DFT results

r2SCAN + SOC predicts that mobile holes (h⁺) in BaMgSi (P4/nmm) (remark: The undoped crystal's own electrons and holes change the coefficient by 10 μV/K or more up to 10²⁰ per cm³ at 300 K, up to 10²⁰ at 600 K and up to 10²¹ at 900 K, and the second set's often at heavier doping and lower temperature too. Those values hang on the overlap, and on giving electrons and holes the same relaxation time. r2SCAN can close a real gap. HSE06 gives these bands no gap) has a Seebeck coefficient (1e+18 cm⁻³ doping, 900 K) of 22 uV/K, a Seebeck coefficient (1e+19 cm⁻³ doping, 900 K) of 23 uV/K, a Seebeck coefficient (1e+20 cm⁻³ doping, 900 K) of 29 uV/K and a Seebeck coefficient (1e+21 cm⁻³ doping, 900 K) of 47 uV/K.

r2SCAN + SOC predicts that n-type conduction in germanium(II) oxide (GeO) (Pbcm) has a Seebeck coefficient (1e+18 cm⁻³ doping, 900 K) of -683 uV/K, a Seebeck coefficient (1e+19 cm⁻³ doping, 900 K) of -485 uV/K, a Seebeck coefficient (1e+20 cm⁻³ doping, 900 K) of -291 uV/K and a Seebeck coefficient (1e+21 cm⁻³ doping, 900 K) of -126 uV/K.

r2SCAN + SOC predicts that n-type conduction in MgAgAs-type ScAuSn (remark: The undoped crystal's own electrons and holes change the coefficient by 10 μV/K or more up to 10¹⁹ per cm³ at 300 K, up to 10²⁰ at 600 K and up to 10²⁰ at 900 K, and the second set's often at heavier doping and lower temperature too. Those values hang on the gap, and on giving electrons and holes the same relaxation time. r2SCAN usually makes a gap too narrow. HSE06 gives these bands a gap of 0.17 eV) has a Seebeck coefficient (1e+18 cm⁻³ doping, 900 K) of -28 uV/K, a Seebeck coefficient (1e+19 cm⁻³ doping, 900 K) of -38 uV/K, a Seebeck coefficient (1e+20 cm⁻³ doping, 900 K) of -119 uV/K and a Seebeck coefficient (1e+21 cm⁻³ doping, 900 K) of -119 uV/K.

r2SCAN + SOC gives mobile holes (h⁺) in kappa-gallia (Pna21) (remark: The holes are so heavy that they may hop rather than move in bands, which the calculation assumes) a Seebeck coefficient (1e+18 cm⁻³ doping, 900 K) of 877 uV/K, a Seebeck coefficient (1e+19 cm⁻³ doping, 900 K) of 679 uV/K, a Seebeck coefficient (1e+20 cm⁻³ doping, 900 K) of 481 uV/K and a Seebeck coefficient (1e+21 cm⁻³ doping, 900 K) of 284 uV/K.

r2SCAN + SOC predicts that n-type conduction in MgGaAlS4 (I-4) has a Seebeck coefficient (1e+18 cm⁻³ doping, 900 K) of -599 uV/K, a Seebeck coefficient (1e+19 cm⁻³ doping, 900 K) of -406 uV/K, a Seebeck coefficient (1e+20 cm⁻³ doping, 900 K) of -244 uV/K and a Seebeck coefficient (1e+21 cm⁻³ doping, 900 K) of -139 uV/K.

r2SCAN + SOC predicts that mobile holes (h⁺) in beryllium diphosphide (BeP2) (P21/c) has a Seebeck coefficient (1e+18 cm⁻³ doping, 900 K) of 636 uV/K, a Seebeck coefficient (1e+19 cm⁻³ doping, 900 K) of 446 uV/K, a Seebeck coefficient (1e+20 cm⁻³ doping, 900 K) of 252 uV/K and a Seebeck coefficient (1e+21 cm⁻³ doping, 900 K) of 91 uV/K.

HSE06 + SOC gives mobile holes (h⁺) in NASICON-type silver zirconium phosphate a Seebeck coefficient (1e+18 cm⁻³ doping, 900 K) of 802 uV/K, a Seebeck coefficient (1e+19 cm⁻³ doping, 900 K) of 603 uV/K, a Seebeck coefficient (1e+20 cm⁻³ doping, 900 K) of 405 uV/K and a Seebeck coefficient (1e+21 cm⁻³ doping, 900 K) of 205 uV/K.

r2SCAN + SOC gives mobile holes (h⁺) in CdC5ONH5Cl2 (C2/c) a Seebeck coefficient (1e+18 cm⁻³ doping, 900 K) of 755 uV/K, a Seebeck coefficient (1e+19 cm⁻³ doping, 900 K) of 556 uV/K, a Seebeck coefficient (1e+20 cm⁻³ doping, 900 K) of 357 uV/K and a Seebeck coefficient (1e+21 cm⁻³ doping, 900 K) of 148 uV/K.

r2SCAN + SOC predicts that mobile holes (h⁺) in lithium potassium sulphate (KLiSO4) (P31c) has a Seebeck coefficient (1e+18 cm⁻³ doping, 900 K) of 860 uV/K, a Seebeck coefficient (1e+19 cm⁻³ doping, 900 K) of 662 uV/K, a Seebeck coefficient (1e+20 cm⁻³ doping, 900 K) of 463 uV/K and a Seebeck coefficient (1e+21 cm⁻³ doping, 900 K) of 264 uV/K.

HSE06 gives mobile holes (h⁺) in PrAgPb (P63mc) a Seebeck coefficient (1e+18 cm⁻³ doping, 900 K) of -28 uV/K, a Seebeck coefficient (1e+19 cm⁻³ doping, 900 K) of -28 uV/K, a Seebeck coefficient (1e+20 cm⁻³ doping, 900 K) of -22 uV/K and a Seebeck coefficient (1e+21 cm⁻³ doping, 900 K) of 30 uV/K.

r2SCAN + SOC predicts that n-type conduction in Sc4Te5S (C2/m) (remark: The undoped crystal's own electrons and holes change the coefficient by 10 μV/K or more up to 10²⁰ per cm³ at 300 K, up to 10²¹ at 600 K and up to 10²¹ at 900 K, and the second set's often at heavier doping and lower temperature too. Those values, of which some even have their sign reversed, hang on the overlap, and on giving electrons and holes the same relaxation time. r2SCAN can close a real gap) has a Seebeck coefficient (1e+21 cm⁻³ doping, 900 K) of -39 uV/K.

HSE06 + SOC gives electrons in CaHfO3 (R-3c) a Seebeck coefficient (1e+18 cm⁻³ doping, 900 K) of -605 uV/K, a Seebeck coefficient (1e+19 cm⁻³ doping, 900 K) of -409 uV/K, a Seebeck coefficient (1e+20 cm⁻³ doping, 900 K) of -229 uV/K and a Seebeck coefficient (1e+21 cm⁻³ doping, 900 K) of -122 uV/K.